First-principles data

1. TaBeB<sub>2</sub> (Pnma): r2SCAN unit cell volume 142.1 Å³, number of formula units Z 4, volume per atom 8.880 Å³
2. Mn<sub>4</sub>OsGe (Cmmm): MACE-MPA-0 (machine-learned potential) unit cell volume 144.6 Å³, number of atoms in the cell 12, volume per atom 12.05 Å³